crystal & space group & functional & states at Fermi level with spin-orbit coupling [per eV per atom] \\
\hline
Ag3ReBr2Cl6 & C2/m & r²SCAN+rVV10 & 0.32 \\